Simulation summary

DFT-r2SCAN run on tetragonal YOF, F 1s core level, reference: LiF, in space group 225 finished: ΔBE = 1.88 eV, initial-state contribution to the core-level shift = 3.05 eV, relaxation contribution to the binding energy shift = -1.17 eV
DFT-r2SCAN run on AgSb2F12 in P-1, F 1s core level, reference: LiF, in space group 225 finished: ΔBE = 0.61 eV, initial-state contribution to the core-level shift = 1.74 eV, relaxation contribution to the binding energy shift = -1.13 eV